{"formula": "Y₂SiS₅", "sg": "P2₁/c, no. 14", "xc": "r2SCAN", "average QTAIM charge of Y [e]": 2.06, "average QTAIM charge of Si [e]": 2.72, "average QTAIM charge of S [e]": -1.37}
{"formula": "NbMo₅", "sg": "Cmmm, no. 65", "xc": "r2SCAN", "average QTAIM charge of Nb [e]": 0.68, "average QTAIM charge of Mo [e]": -0.14}
{"formula": "YSc₂AlO", "sg": "P4/mmm, no. 123", "xc": "r2SCAN", "average QTAIM charge of Y [e]": 1.33, "average QTAIM charge of Sc [e]": 1.28, "average QTAIM charge of Al [e]": -2.28, "average QTAIM charge of O [e]": -1.60}
{"formula": "NaSbCl2F4", "sg": "P42/m", "xc": "r2SCAN", "average QTAIM charge of Na [e]": 0.92, "average QTAIM charge of Sb [e]": 3.07, "average QTAIM charge of Cl [e]": -0.53, "average QTAIM charge of F [e]": -0.73}
{"formula": "Ba₃Cu₂O₅", "sg": "Immm, no. 71", "xc": "r2SCAN", "average QTAIM charge of Ba [e]": 1.51, "average QTAIM charge of Cu [e]": 0.95, "average QTAIM charge of O [e]": -1.29}
{"formula": "ordered CrSe₁.₅S₀.₅", "sg": "P3m1, no. 156", "xc": "r²SCAN+rVV10", "average QTAIM charge of Cr [e]": 1.17, "average QTAIM charge of Se [e]": -0.54, "average QTAIM charge of S [e]": -0.72}
{"formula": "Zr₃Mn₂Pd", "sg": "P4/mmm, no. 123", "xc": "r2SCAN", "average QTAIM charge of Zr [e]": 1.03, "average QTAIM charge of Mn [e]": -0.84, "average QTAIM charge of Pd [e]": -1.41}
{"formula": "SrZnSbBr", "sg": "R-3m, no. 166", "xc": "r²SCAN+rVV10", "average QTAIM charge of Sr [e]": 1.50, "average QTAIM charge of Zn [e]": 0.38, "average QTAIM charge of Sb [e]": -1.08, "average QTAIM charge of Br [e]": -0.80}
{"formula": "LaYRh₂Ge₄", "sg": "Immm, no. 71", "xc": "r2SCAN", "average QTAIM charge of La [e]": 1.58, "average QTAIM charge of Y [e]": 1.69, "average QTAIM charge of Rh [e]": -0.97, "average QTAIM charge of Ge [e]": -0.33}
{"formula": "ordered Rb₀.₅K₀.₅Cl", "sg": "R-3m, no. 166", "xc": "r²SCAN+rVV10", "average QTAIM charge of Rb [e]": 0.85, "average QTAIM charge of K [e]": 0.85, "average QTAIM charge of Cl [e]": -0.85}
{"formula": "Pd₈Si₂P", "sg": "C2/m, no. 12", "xc": "r2SCAN", "average QTAIM charge of Pd [e]": -0.23, "average QTAIM charge of Si [e]": 0.93, "average QTAIM charge of P [e]": 0.00}
{"formula": "Ca3Rh3Ge8", "sg": "C2/m", "xc": "r2SCAN", "average QTAIM charge of Ca [e]": 1.37, "average QTAIM charge of Rh [e]": -0.71, "average QTAIM charge of Ge [e]": -0.25}
{"formula": "RbK2InBr4", "sg": "P2/m", "xc": "r²SCAN+rVV10", "average QTAIM charge of Rb [e]": 0.83, "average QTAIM charge of K [e]": 0.84, "average QTAIM charge of In [e]": 0.72, "average QTAIM charge of Br [e]": -0.81}
{"formula": "Cs₃Zr₂Cl₉", "sg": "P6₃/mmc, no. 194", "xc": "r²SCAN+rVV10", "average QTAIM charge of Cs [e]": 0.88, "average QTAIM charge of Zr [e]": 1.98, "average QTAIM charge of Cl [e]": -0.73}
{"formula": "Ti3V3Pt2", "sg": "R32", "xc": "r2SCAN", "average QTAIM charge of Ti [e]": 1.16, "average QTAIM charge of V [e]": 0.53, "average QTAIM charge of Pt [e]": -2.53}